First-principles data

According to r2SCAN, FeCoSe4 (P2_1/c) has a magnetic moment of 0.2 μB per atom. At the r2SCAN level, Ti2PtO6 (P2/m) shows a magnetic moment of 0.0 μB per atom.